DFT results

## rock-salt NaF [Fm-3m], -3% uniaxial strain along [110], other dimensions held
GGA-PBEsol results
m_e*: 0.56 mₑ

## cubic BN
non-SCC DFTB (tight binding) results
m_e*: 0.53 mₑ